Simulation summary

We ran r2SCAN on CsTi<sub>5</sub>Se<sub>8</sub> [#12] and found that its max. atomic-sphere spin moment m<sub>s</sub> is 0.73 μB.